crystal	space group	method	result
NiZr₆C₄	Cmcm	DFT (r2SCAN)	states at the Fermi level per eV per atom of its element (Zr 4d) 0.36; states at the Fermi level per eV per atom of its element (Ni 3d) 0.32; states at the Fermi level per eV per atom of its element (C 2p) 0.083
Ga₃ZnSc₂	Fmmm	DFT (r2SCAN)	states at the Fermi level per eV per atom of its element (Sc 3d) 0.87; states at the Fermi level per eV per atom of its element (Zn 3d) 0.017; states at the Fermi level per eV per atom of its element (Ga 4s) 0.017; states at the Fermi level per eV per atom of its element (Ga 4p) 0.21
InCoTi	P-62m	DFT (r2SCAN)	states at the Fermi level per eV per atom of its element (Ti 3d) 0.77; states at the Fermi level per eV per atom of its element (Co 3d) 0.56; states at the Fermi level per eV per atom of its element (In 5s) 0.013; states at the Fermi level per eV per atom of its element (In 5p) 0.32
Mg5Ag6	Immm	DFT (r2SCAN)	states at the Fermi level per eV per atom of its element (Ag 4d) 0.030